Q: What does DFT (LDA) give for Li₄Cl₃F [Pm3̄m] (remark: doubtful: the cell and its end members may not have kept one structure)?
A: The energy of mixing from LiCl and LiF in the Fm-3m structure is 123.8 meV/atom.